DFT results

DFT (r2SCAN) gives a CeReB4(010) slab (space group Pbam) (top layer 2 B, then Ce) a surface energy of 2.48 J/m².
DFT (r2SCAN) predicts that a SnGeTe2(001) slab (space group P21/m) has a surface energy of 0.19 J/m².
r2SCAN+rVV10 predicts that a SiSeS(001) slab (space group C2/m) (top layer Se, then S) has a surface energy of 0.12 J/m².
DFT (r2SCAN) gives a GdAlNb2O6(111) slab (space group C2/m) a surface energy of 1.80 J/m².
DFT (r2SCAN) predicts that the (100) face of germanium disulfide (GeS2) (space group Ibam) has a surface energy of 0.04 J/m².
DFT (r2SCAN) predicts that an Y2IrAl8(001) slab (space group P4/mmm) has a surface energy of 1.27 J/m².
DFT (r2SCAN) predicts that the (101) surface of V3Cr2B6 (space group Cmmm) (no spin) has a surface energy of 3.06 J/m².
DFT (r2SCAN) predicts that a RbErZnSe3(011) slab (space group Cmcm) has a surface energy of 0.41 J/m².
r2SCAN+U+rVV10 gives the (110) surface of CuReO4 (space group P-43m) a surface energy of 0.43 J/m².
PET-OMat-S (machine-learned potential) predicts that the (10-10) surface of Be2Re (space group P63/mmc) (3.8 Å film) has a surface energy of 3.47 J/m².
DFT (r2SCAN) predicts that the (010) surface of YGeSb2 (space group Cmcm) has a surface energy of 0.06 J/m².
HSEsol predicts that a HfCu2(10-11) slab (space group P6/mmm) (11.2 Å film) (remark: doubtful: it includes the strain energy of another functional's geometry) has a surface energy of 1.89 J/m².
DFT (r2SCAN) gives the (201) surface of Fe2Pt5 (space group C2/c) a surface energy of 1.66 J/m².
DFT (r2SCAN) gives the (20-1) surface of La2IrGe (space group P21/m) a surface energy of 0.81 J/m².
r2SCAN+rVV10 gives the (241) surface of CsCdAuS2 (space group Cmme) (ending in S over Cs) a surface energy of 0.46 J/m².
DFT-PBEsol predicts that a Sc5Rh(201) slab (space group C2/m) has a surface energy of 1.37 J/m².
DFT (r2SCAN) gives the (100) surface of Ca3Sn2O7 (space group Cmc21) a surface energy of 0.96 J/m².
r2SCAN+rVV10 gives a Tl2GeTe4(100) slab (space group Pnma) a surface energy of 0.29 J/m².
SCAN+rVV10 predicts that an Y3Rh2PdIn3(10-10) slab (space group P-62m) (6.5 Å film) (remark: doubtful: it includes the strain energy of another functional's geometry) has a surface energy of 1.55 J/m².
DFT (r2SCAN) gives a TiSn2O6(101) slab (space group P42/mnm) (top layer half a plane of Ti, then O) a surface energy of 1.61 J/m².
DFT (r2SCAN) predicts that a CsC2O2(111) slab (space group C2/m) (top layer O, then C) has a surface energy of 0.13 J/m².
DFT (r2SCAN) predicts that a CaNi4B(10-10) slab (space group P6/mmm) (no spin) has a surface energy of 1.92 J/m².
As measured, SiC (hexagonal, P63mc) has a mean surface energy of 3 J/m². DFT (r2SCAN) predicts that the (10-10) surface of 4H-SiC (space group P63mc) has a surface energy of 3.17 J/m².
DFT (r2SCAN) predicts that a Sc2NiGa8(112) slab (space group P4/mmm) (no spin) has a surface energy of 1.07 J/m².